With scattering in proportion to the density of states in r2SCAN with spin-orbit coupling, we obtain for trigonal NaLiHg$_{2}$As$_{2}$ [P-3m1, No. 164] (temperature: 300) a S (undoped, T = 300 K, τ⁻¹ ∝ DOS) of -88 μV K⁻¹.